Within r²SCAN, As on Ge's site next to Sn on Ge's site in diamond-cubic Ge in Fd-3m is found to have a lowest energy found at a separation of 4.01 Å relative to the nearest-neighbor pair (charge state +1) of 0.12 eV, a lowest energy found at a separation of 4.71 Å relative to the nearest-neighbor pair (charge state +1) of 0.13 eV and a lowest energy found at a separation of 5.68 Å relative to the nearest-neighbor pair (charge state +1) of 0.12 eV.

Within r²SCAN, an arsenic substitutional on silicon neighboring a phosphorus substitutional on germanium in zincblende SiGe (an ordered alloy) (remark: As_Si–P_Ge(+2) can rearrange into a lower defect; As_Si–P_Ge can rearrange into a lower defect) is found to have a lowest energy found at a separation of 4.6 Å relative to the nearest-neighbor pair (charge state +2) of -0.46 eV.